| Crystal | Space group | Case | Theory | Remark | Result |
|---|---|---|---|---|---|
| cubic CaLaIr2 | #225 | - | HSE12s+SOC | - | DOS within ~0.2 eV of E_F 0.435 states/eV per atom; average electron speed at the Fermi level 7.767 10⁵ m/s |
| SrZr0.75Sn0.25O3 | #140 | random alloy | r²SCAN | The cell didn't keep the structure that is given, since the atoms of one kind of site moved 0.35 Å together, so its values are those of a distorted form | average length of the zirconium–oxygen bonds in this structure 2.09 angstrom; average length of the tin–oxygen bonds in this structure 2.07 angstrom |